Simulation summary

According to HSE with 33% exact exchange, 10^20.7 cm⁻³ Zn-doped CuInSe$_{2}$ from growth at 950 °C, Cu share 1 and anion share 0.85 has a decimal logarithm of the hole number density per cubic centimetre of 20.03, an acceptor ionization energy of 0.0386 eV, a decimal logarithm of the solubility in atoms per cubic centimetre of 21.15 and a dopant supersaturation of -0.112 eV.
At the r²SCAN level, CrVB$_{4}$ [No. 191] shows a density ρ of 5.15 g/cm3, a formation energy ΔE$_{cp}$ relative to the most competing phases of -1 meV per atom, a cohesive energy of 6.05 eV per atom and a total DOS at the Fermi energy of 0.32 per eV per atom.
According to PBEsol+DMFT at 600 K, Sr3Fe2RuO9 [P4/mmm] (double counting: following, kelvin: 600) has a magnetic-ion contribution to the states at the poorer edge of the DMFT gap (0 if there is no gap or a wide band sets it) of 0.0 %.
According to r²SCAN+rVV10, BaSnF4 [P4/nmm] has an electron effective mass of 0.66 mₑ.
At the PBE level, the (100) surface of SnPtTe4 [C2/m] (21.9 Å film) shows a work function Φ of 4.41 eV.
According to HSEsol, BaAg2SiTe4 [I-42m] has a net magnetic moment μ of 0.00 μ_B/atom.
According to PBEsol, hexagonal ReB$_{2}$ (+1% uniaxial strain along [0001], other dimensions held) has a product of resistivity and electron mean free path along the c direction of 6.171 10⁻¹⁶ Ω m², a strain energy of 2.943 meV per atom and a stress along the uniaxial loading direction (positive for tension) of 10.35 GPa.
According to r²SCAN, CdTi$_{3}$Mg$_{3}$C$_{2}$ [No. 160] has a density ρ of 4.03 g/cm3, a formation energy ΔE$_{cp}$ relative to the most competing phases of 10 meV per atom, a cohesive energy of 4.47 eV per atom and a total DOS at the Fermi energy of 0.29 per eV per atom.